DFT results

CrB-type YSi by SevenNet-0 (machine-learned potential) => lowest optical phonon at the zone centre (negative if imaginary) 101.6 cm⁻¹
orthorhombic Cs<sub>2</sub>Pt<sub>3</sub>Po<sub>4</sub> [Fmmm] by r²SCAN+rVV10 => energy of formation -0.52 eV/atom
Ti2Ni5Ir [Pbam] by r2SCAN meta-GGA => states at the Fermi level per eV per atom of its element (Ti 3d) 0.16, states at the Fermi level per eV per atom of its element (Ni 3d) 0.63, states at the Fermi level per eV per atom of its element (Ir 5d) 0.53
PtCu2Zn5 [I4/mmm] by r2SCAN meta-GGA => resistivity times mean free path along worst axis 11.1 ×10⁻¹⁶ Ω m²
tetragonal CuInGa<sub>4</sub>Te<sub>8</sub> [P-42m], T = 600 K by r²SCAN+rVV10 => frequency below which heat is carried (50%) 32 cm-1, frequency below which heat is carried (90%) 64 cm-1
monoclinic C<sub>8</sub>H<sub>20</sub>AuF<sub>6</sub>N<sub>4</sub>P [C2/m] by HSE06 hybrid DFT => theoretical band gap 4.66 eV
cubic NaCl<sub>3</sub> [Pm-3n] by r2SCAN meta-GGA => reflectance (450 nm) 66 %, reflectance (550 nm) 79 %, reflectance (633 nm) 82 %, reflectance (650 nm) 82 %
rhombohedral YMgPt<sub>4</sub>Al<sub>2</sub> [R-3m] by r2SCAN meta-GGA => unscreened plasma energy of free electrons 5.15 eV, least unscreened plasma energy over polarisations 3.76 eV, lowest plasmon 17.05 eV, plasmonic quality −ε1/ε2 at 633 nm 0.69, sunlight absorbed by an opaque piece 32 %, daylight through a 10 nm film 26 %
monoclinic Cu<sub>5</sub>Au<sub>2</sub>Zn<sub>2</sub> [C2] by r2SCAN meta-GGA => nearest neighbours (Cu–Cu) 2.53 Å, nearest neighbours (Cu–Zn) 2.58 Å, nearest neighbours (Cu–Au) 2.60 Å, nearest neighbours (Au–Zn) 2.62 Å
hexagonal TiSnS<sub>2</sub> [P6<sub>3</sub>/mmc] by r2SCAN meta-GGA => nearest neighbours (Ti–S) 2.45 Å, nearest neighbours (Sn–S) 2.79 Å
rhombohedral Ti<sub>4</sub>Co<sub>7</sub>Sn<sub>6</sub> [R-3m] by r2SCAN meta-GGA => shear modulus 60.1 GPa, Young's modulus 155 GPa, Poisson ratio 0.29, density 8.04 g/cm³, hydrostatic bulk modulus 120 GPa, universal anisotropy index 0.15
Sr2ScGaS5 [Cmc21], S vacancy, site 4a at 0 0.29 0.02, in the growth that favours it most by r²SCAN with HSE06 band edges (remark: further charges may be stable) => formation energy with Fermi level at valence band top (charge +2) -1.58 eV, formation energy with Fermi level at valence band top (charge +1) 0.48 eV, formation energy with Fermi level at valence band top (charge 0) 3.23 eV
Ti2Nb4C3As3 [C2/c] by r2SCAN meta-GGA => volume 14.0 Å³/atom
V2Ru [I4/mmm] by r2SCAN meta-GGA => absorption of a small sphere in water (400 to 700 nm) 7.0 μm²/μm³, absorption of a small sphere in water (700 to 1350 nm) 4.1 μm²/μm³
La5Pt2Sb [I4/mcm] by r2SCAN meta-GGA => net spin moment (with spin-orbit coupling) 0.52 μB per formula unit
monoclinic Pd<sub>6</sub>Pt<sub>3</sub>Zn [P2<sub>1</sub>/m] by r2SCAN meta-GGA => resistivity times mean free path along worst axis 12.1 ×10⁻¹⁶ Ω m²
rutile RuO<sub>2</sub>(100) on top of zinc-blende BeTe(110) by r²SCAN+rVV10 => shortest distance across 1.47 Å, interface dipole 0.940 eV
orthorhombic Sr<sub>2</sub>Bi<sub>4</sub>Sb [Fmmm] by r²SCAN+rVV10 => reflectance (450 nm) 60 %, reflectance (550 nm) 76 %, reflectance (633 nm) 81 %, reflectance (650 nm) 81 %
orthorhombic LaCeTaN<sub>4</sub> [Cmcm] by r2SCAN meta-GGA => energy above hull 40 meV/atom, cohesive energy 6.54 eV/atom, density 8.37 g/cm³, formation energy with spin-orbit coupling -1.543 eV/atom
Hf0.25Zr0.75Se3 [P21/m], random alloy by r²SCAN+rVV10 => volume 24.0 Å³/atom
perovskite DyGaO<sub>3</sub> by r2SCAN meta-GGA => volume 10.9 Å³/atom
triclinic MgLa<sub>2</sub>FeSeS<sub>5</sub> [P1] by DFT (PBEsol) => density of states within about 0.4 eV of the Fermi level 0.468 states/eV per atom, spin polarisation near the Fermi level -63.64 %, largest spin moment on one atom 1.386 μB, energy of mixing from MgLa2FeS6 and MgLa2FeSe6 in the R-3 structure 0.815 meV/atom
triclinic MgAl<sub>2</sub>VO<sub>6</sub> [P1] by r²SCAN+U => nearest neighbours (V–O) 1.81 Å, nearest neighbours (Al–O) 1.84 Å, nearest neighbours (Mg–O) 1.99 Å
orthorhombic ordered In<sub>0.5</sub>Al<sub>0.5</sub>BN<sub>2</sub> [Pmm2] by r2SCAN meta-GGA => lowest optical phonon at the zone centre (negative if imaginary) 158.6 cm⁻¹